formula & symmetry & theory & remark & result \\
\hline
orthorhombic FeSO$_4$ & Pmn2$_1$ & GAM & not the ground state & total magnetic moment per formula unit 4.00 μB \\
monoclinic BaCoSO & P2$_1$/m & HSE06 hybrid DFT & - & net moment per formula unit 0.00 μB \\
orthorhombic Sr$_2$Ge & - & DFT (PBE) & - & total spin moment 0.00 μB per formula unit \\
Ba2P2O7 & Pnma & r2SCAN+rVV10 & - & net moment 0.00 μB/formula unit \\
trigonal Eu$_2$H$_3$Cl & P$\bar{3}$m1 & r2SCAN meta-GGA & the magnetic order is undecided & net moment per formula unit 14.00 μB \\
LuZnScTe4 & C2/m & r2SCAN+rVV10 & - & magnetic moment 0.00 μB per formula unit \\
hexagonal NaLi$_2$SF & P6$_3$/mmc & r2SCAN+rVV10 & - & total spin moment per formula unit 0.00 μB \\
hexagonal (H$_3$O)VBr$_3$ & P6$_3$ & r2SCAN+U & - & magnetic moment 0.00 μB per formula unit \\
triclinic Cu$_{15}$BeB$_{16}$PSe$_{31}$ & P1 & r2SCANh & - & total magnetic moment per formula unit 0.00 μB \\
cubic rubidium thallium fluoride Rb$_3$TlF$_4$ & Pm$\bar{3}$m & r2SCAN meta-GGA & - & total magnetic moment per formula unit 0.00 μB \\
Mn4NiSn4 & P4/mcc & r2SCAN meta-GGA & - & net magnetisation 0.00 μB per formula unit \\
cubic chromium arsenide Cr$_2$As & Fm$\bar{3}$m & r2SCAN meta-GGA & not the ground state & total spin moment per formula unit 6.90 μB \\
triclinic TlScZr$_3$Ti$_4$O$_{16}$ & P1 & r2SCANh & - & magnetic moment per formula unit 0.00 μB \\
orthorhombic LaScO$_3$ & - & r2SCANh & - & net magnetic moment 0.00 μB per formula unit \\
triclinic cesium lead bismuth fluoride CsPbBiF$_6$ & P$\bar{1}$ & r2SCAN meta-GGA & - & net magnetic moment 0.00 μB/formula unit \\
Li3MnPt4Sn4 & P-43m & HSE12s & not the ground state & total spin moment per formula unit 4.25 μB \\